Q: What does DFT-PBEsol give for NaBr [Cmcm, no. 63]?
A: The conventional cell volume (8 atoms) is 219.9 Å³ and the volume per atom is 27.48 Å³.

Q: What does DFT-PBEsol give for Ti$_3$Co$_7$ [C2/m, no. 12]?
A: The unit cell volume is 225.3 Å³, the number of atoms in the cell is 20 and the volume per atom is 11.27 Å³.

Task: estimate the PET-OMat-S (machine-learned potential) result for Ti$_2$RuNi$_2$Si$_5$ [P4/mmm, no. 123].
Answer: unit-cell volume (10 atoms) 129.8 Å³ and volume per atom 12.98 Å³

Q: What does DFT-PBEsol give for TiZr$_3$Ni$_4$ [Pmmm, no. 47]?
A: The unit cell volume is 121.8 Å³, the number of atoms in the cell is 8 and the volume per atom is 15.22 Å³.